cubic LiAu2Sn in Fm-3m, #225
functional: r²SCAN
root-mean-square Fermi velocity: 11.30 10⁵ m/s
plasma frequency along a: 7.01 eV
plasma frequency along b: 7.01 eV
plasma frequency along c: 7.01 eV

tetragonal Hf2CoAl8 in P4/mmm, #123
functional: r²SCAN
root-mean-square Fermi velocity: 6.20 10⁵ m/s
plasma frequency along a: 5.23 eV
plasma frequency along b: 5.23 eV
plasma frequency along c: 2.25 eV

cubic Ca2Ta2O6F in Fd-3m, #227
functional: r²SCAN
root-mean-square Fermi velocity: 1.01 10⁵ m/s